Calculated properties

La2BrCl5 (Pm) was studied in GGA-PBEsol, where its unit-cell volume equals 212.2 Å³ and its number of formula units Z equals 1.